Rb₂Zn₃S₄ (Ibam), electrons as charge carriers; r2SCAN + SOC; maximum power factor divided by relaxation time at 300 K 2.1 ×10¹⁰ W/(m K² s); maximum power factor divided by relaxation time at 600 K 5.8 ×10¹⁰ W/(m K² s); maximum power factor divided by relaxation time at 900 K 11 ×10¹⁰ W/(m K² s)
1T-NbSe₂, applied [11-20]–[0001] shear of +5.4%; PBEsol+DMFT; theoretical energy gap 0.00 eV; vs experiment: unstrained NbSe2 (2H, P63/mmc): band gap = 0 eV (a metal, no gap)
CaSnGe (Cmcm); r²SCAN; N_3d(E_F) of Ca in states/(eV·Ca atom) 0.29; N_5s(E_F) of Sn in states/(eV·Sn atom) 0.066; N_5p(E_F) of Sn in states/(eV·Sn atom) 0.47; N_4s(E_F) of Ge in states/(eV·Ge atom) 0.057; N_4p(E_F) of Ge in states/(eV·Ge atom) 0.28
MnPO4 (Pnma), (110) surface, ending in O over O and P, from the bulk band edges; r2SCAN+U; surface IP 8.94 eV
V₀.₁₂₅Ga₀.₈₇₅N (P6₃mc), configurationally random alloy; r²SCAN; atomic volume 11.5 Å³ per atom
MnRh₄Al₃ (Pmmm); r²SCAN (remark: metallic, and in good metals electrons carry most of the heat); Pugh ratio (K/G) 1.81; longitudinal speed of sound 6.46 km/s; transverse speed of sound 3.64 km/s; average acoustic velocity 4.05 km/s; Θ_D 508 K; amorphous limit of the lattice thermal conductivity 1.4 W/(m·K)
RbGaBiH (P3m1); optB88-vdW; enthalpy of formation -0.37 eV/atom
Na₂AgMnBr₅ (Cmc2₁); r2SCAN+U+rVV10; n(Ag 4d) per atom summed over filled states 9.9; occupied Ag 4d band centre relative to the VBM -2.09 eV; n(Mn 3d) per atom summed over filled states 5.2; occupied Mn 3d band centre relative to the VBM -3.35 eV; n(Br 4p) per atom summed over filled states 5.6; occupied Br 4p band centre relative to the VBM -2.05 eV